{"compound": "ZnInSn", "space_group": "P-1", "method": "r²SCAN", "bare intraband plasma frequency ħω_p [eV]": 8.02, "lowest principal unscreened plasma frequency [eV]": 7.42, "energy of the lowest-lying plasmon [eV]": 12.27, "plasmonic quality factor −ε1/ε2 at 633 nm": 1.6, "solar absorptance of an opaque sample [%]": 15, "visible light transmittance of a 10 nm film [%]": 12}
{"compound": "PdTi3S6", "space_group": "R-3", "method": "r²SCAN", "bare intraband plasma frequency ħω_p [eV]": 1.84, "lowest principal unscreened plasma frequency [eV]": 1.60, "energy of the lowest-lying plasmon [eV]": 20.72, "solar absorptance of an opaque sample [%]": 58, "visible light transmittance of a 10 nm film [%]": 40, "energy width ΔE of the hyperbolic window [eV]": 0.00}
{"compound": "Sb3Se2", "space_group": "R-3m", "method": "r2SCAN+rVV10", "bare intraband plasma frequency ħω_p [eV]": 4.14, "energy of the lowest-lying plasmon [eV]": 17.18, "solar absorptance of an opaque sample [%]": 45, "visible light transmittance of a 10 nm film [%]": 11, "energy width ΔE of the hyperbolic window [eV]": 0.00, "average interband ε₂ between 800 and 2500 nm": 17}
{"compound": "Ti2AuC", "space_group": "Cmcm", "method": "r²SCAN", "bare intraband plasma frequency ħω_p [eV]": 3.29, "lowest principal unscreened plasma frequency [eV]": 2.37, "energy of the lowest-lying plasmon [eV]": 11.63, "solar absorptance of an opaque sample [%]": 45, "visible light transmittance of a 10 nm film [%]": 28, "energy width ΔE of the hyperbolic window [eV]": 0.00}
{"compound": "SrPt4In", "space_group": "F-43m", "method": "r²SCAN", "bare intraband plasma frequency ħω_p [eV]": 3.81, "energy of the lowest-lying plasmon [eV]": 10.15, "solar absorptance of an opaque sample [%]": 41, "visible light transmittance of a 10 nm film [%]": 17, "average interband ε₂ between 800 and 2500 nm": 41}
{"compound": "Mo2As3", "space_group": "C2/m", "method": "r²SCAN", "bare intraband plasma frequency ħω_p [eV]": 2.11, "lowest principal unscreened plasma frequency [eV]": 1.59, "energy of the lowest-lying plasmon [eV]": 21.97, "solar absorptance of an opaque sample [%]": 52, "visible light transmittance of a 10 nm film [%]": 26, "energy width ΔE of the hyperbolic window [eV]": 0.00}
{"compound": "Rh6Zn5Sb", "space_group": "Immm", "method": "r²SCAN", "bare intraband plasma frequency ħω_p [eV]": 5.22, "lowest principal unscreened plasma frequency [eV]": 4.88, "energy of the lowest-lying plasmon [eV]": 18.60, "solar absorptance of an opaque sample [%]": 43, "visible light transmittance of a 10 nm film [%]": 25, "energy width ΔE of the hyperbolic window [eV]": 0.00}
{"compound": "YAgIn6", "space_group": "Cmmm", "method": "r²SCAN", "bare intraband plasma frequency ħω_p [eV]": 5.56, "lowest principal unscreened plasma frequency [eV]": 5.07, "energy of the lowest-lying plasmon [eV]": 11.39, "plasmonic quality factor −ε1/ε2 at 633 nm": 1.1, "solar absorptance of an opaque sample [%]": 22, "visible light transmittance of a 10 nm film [%]": 16}
{"compound": "La7Sb", "space_group": "Fm-3m", "method": "r²SCAN", "bare intraband plasma frequency ħω_p [eV]": 3.11, "energy of the lowest-lying plasmon [eV]": 10.01, "plasmonic quality factor −ε1/ε2 at 633 nm": 0.81, "solar absorptance of an opaque sample [%]": 25, "visible light transmittance of a 10 nm film [%]": 24, "average interband ε₂ between 800 and 2500 nm": 73}
{"compound": "AgMg5Se6", "space_group": "C2/m", "method": "r²SCAN", "bare intraband plasma frequency ħω_p [eV]": 1.68, "lowest principal unscreened plasma frequency [eV]": 1.11, "energy of the lowest-lying plasmon [eV]": 16.94, "solar absorptance of an opaque sample [%]": 78, "visible light transmittance of a 10 nm film [%]": 90, "energy width ΔE of the hyperbolic window [eV]": 0.13}
{"compound": "La4MgAg5", "space_group": "P4/mmm", "method": "r²SCAN", "bare intraband plasma frequency ħω_p [eV]": 4.24, "lowest principal unscreened plasma frequency [eV]": 3.61, "energy of the lowest-lying plasmon [eV]": 10.36, "plasmonic quality factor −ε1/ε2 at 633 nm": 0.49, "solar absorptance of an opaque sample [%]": 37, "visible light transmittance of a 10 nm film [%]": 33}
{"compound": "ZrCuAl2", "space_group": "P4/mmm", "method": "r²SCAN", "bare intraband plasma frequency ħω_p [eV]": 4.87, "lowest principal unscreened plasma frequency [eV]": 4.60, "energy of the lowest-lying plasmon [eV]": 16.25, "solar absorptance of an opaque sample [%]": 47, "visible light transmittance of a 10 nm film [%]": 31, "energy width ΔE of the hyperbolic window [eV]": 0.00}